First-principles data

[HSE06] P2NHF4 (P21/c): calculated VBM–CBM gap = 6.05 eV
[r2SCAN+rVV10] K₂Bi₈Se₁₃ (No. 12), T = 300 K: wavenumber below which modes carry 50% of the heat in a polycrystal with 100 nm grains = 27 cm⁻¹, wavenumber below which modes carry 90% of the heat in a polycrystal with 100 nm grains = 93 cm⁻¹
[r2SCAN+U+rVV10] LiTl₂CrCl₆ (No. 164): mean energy of the filled chlorine 3p states measured from the valence band edge = -1.76 eV
[PBEsol] NiAgCu₂In₂ (No. 156): ΔEf = -0.01 eV per atom
[r2SCAN+rVV10] KTlAl₂I₈ (No. 148): ΔEf = -0.92 eV per atom
[r2SCAN+rVV10] TiGa₃(001)/CaF₂(110): shortest nearest-neighbor distance across the interface = 2.20 Å, dipole-induced potential shift at the interface = 2.66 eV
[r2SCAN+U] AlCrO₃(0 0 1) slab (No. 15): specific surface energy = 1.67 J m-2
[r²SCAN] Ag2HgSiO4 (Fmm2): dNN(Si–O) = 1.63 Å, dNN(Hg–O) = 2.13 Å, dNN(Ag–O) = 2.31 Å
[r2SCAN+U] CsLi2CeBr6 (R-3): E_hull = 32 meV/atom, ρ = 3.33 g cm⁻³
[r²SCAN] AgZn₂AlS₃O (No. 8): maximum zone-centre phonon frequency ω_max of the modelled cell = 688.7 cm⁻¹, alloy formation enthalpy from the I-42m parent compounds AgZn₂AlS₄ and AgZn₂AlO₄ = 39.72 meV/atom
[r²SCAN] Ti₅Sn₂As₂ (No. 64): real part of the dielectric function at 633 nm = 3.1, imaginary part of the relative permittivity at 633 nm = 16
[r²SCAN] LaRu₂Ga₂ (No. 139): absorptive part of the interband relative permittivity at 0.5 eV = 45, absorptive part of the interband relative permittivity at 0.75 eV = 61, absorptive part of the interband relative permittivity at 1 eV = 52, absorptive part of the interband relative permittivity at 1.25 eV = 32, absorptive part of the interband relative permittivity at 1.5 eV = 30, absorptive part of the interband relative permittivity at 2 eV = 30
[r²SCAN] LaZr₃N₄ (No. 194): absorptive part of the interband relative permittivity at 0.5 eV = 101, absorptive part of the interband relative permittivity at 0.75 eV = 29, absorptive part of the interband relative permittivity at 1 eV = 15, absorptive part of the interband relative permittivity at 1.25 eV = 13, absorptive part of the interband relative permittivity at 1.5 eV = 8.7, absorptive part of the interband relative permittivity at 2 eV = 2.1
[r2SCAN+rVV10 shifted to the HSE06 gap] HfS₂I₂ (No. 12): refractive index at 589 nm nearly normal to the ab plane = 2.42, real part of the refractive index at 589 nm with the electric field 7° off the a axis = 2.57, RI at 589 nm (along b) = 2.62
[PET-MAD-S 1.6 (machine-learned potential)] In₅GaP₂Sb₄ (No. 8): polycrystalline transverse sound velocity = 2.103 km s⁻¹, elastic Debye temperature θD = 223.5 K
[r²SCAN] Cs3LuV2O8 (P21/m): dNN(V–O) = 1.66 Å, dNN(Lu–O) = 2.21 Å, dNN(Cs–O) = 2.93 Å
[r2SCAN+rVV10] La3PaS7 (Cmcm): calculated VBM–CBM gap = 1.60 eV
[r²SCAN] CuAu₆ (No. 123): Cu 3d partial density of states at the Fermi level per eV per Cu atom = 0.079, Au 5d partial density of states at the Fermi level per eV per Au atom = 0.061
[r2SCAN+rVV10] InSb(110)/Ca₃WO₆(010): W_sep = 0.60 J m-2, shortest nearest-neighbor distance across the interface = 2.04 Å, dipole-induced potential shift at the interface = 0.67 eV
[r2SCAN with HSE06 band edges] pyrochlore Tm₂Ti₂O₇, H at an interstitial site (remark: further charges may be stable; 4f levels left out): (+/-) transition level above the valence band = 3.29 eV, (+/-) transition level below the conduction band = 1.12 eV
[r²SCAN] Y₂Co₂Zn (No. 71): net spin moment = 0.42 μB/atom
[r²SCAN] Sr₂PtAu₃ (No. 25): real part of the dielectric function at 633 nm = 2.1, imaginary part of the relative permittivity at 633 nm = 10
[PET-OMat (a learned potential that was trained on PBE), at its own relaxed structure and not DFT's] brucite Mg(OH)₂ (No. 164): ΔEf = -1.73 eV per atom [experimental value: formation enthalpy -924.54 kJ/mol, or -1.9164 eV/atom (298.15 K)]
[r²SCAN] AlReO₄ (No. 12): ρ = 7.90 g cm⁻³, E_coh = 6.13 eV per atom, electronic DOS g(EF) = 0.166 per eV per atom
[LDA] SrCa₂Al (No. 123): V/N = 33.3 A^3/atom
[PET-OMAD-S (machine-learned potential)] Sn3Ge7Si2 (Cm): ΔEf = 0.07 eV per atom
[PET-MAD-S 1.6 (machine-learned potential)] Hf₂Sn (No. 140): V/N = 22.0 A^3/atom
[r2SCAN+rVV10] Ba₂Sr₂BiSbO (No. 107): bulk modulus B = 41 GPa
[r2SCAN + SOC] SrBiSbO6 (P-31c), holes (remark: The holes are so heavy that they may hop rather than move in bands, which the calculation assumes): Seebeck coefficient S at T = 900 K and doping concentration 1e+18 cm⁻³ = 865 uV/K, Seebeck coefficient S at T = 900 K and doping concentration 1e+19 cm⁻³ = 666 uV/K, Seebeck coefficient S at T = 900 K and doping concentration 1e+20 cm⁻³ = 468 uV/K, Seebeck coefficient S at T = 900 K and doping concentration 1e+21 cm⁻³ = 271 uV/K
[r2SCAN+U] Mn(SO₄)₂ (No. 146): linear pressure coefficient of Eg = 94.9 meV/GPa, calculated slope of Eg versus the natural logarithm of volume = -5.05 eV, calculated logarithmic volume derivative of the minimum direct bandgap = -5.33 eV, volume dependence of the magnetic moment, ∂ln m/∂ln V = 0.71, bulk modulus (K) = 53.2 GPa
[r2SCAN+U] Ba₂FeTeO₆ (No. 139): principal EFG component Vzz at the Ba site = -0.128 ×10²¹ V/m², quadrupole asymmetry parameter for barium = 0.00, magnitude of the Ba quadrupole coupling constant = 0.728 MHz, highest Ba NQR frequency = 0.364 MHz, principal EFG component Vzz at the Fe site = 15.2 ×10²¹ V/m², quadrupole asymmetry parameter for iron = 0.00
[r2SCAN+rVV10] PdSe(2 1 0) slab (No. 84): specific surface energy = 0.99 J m-2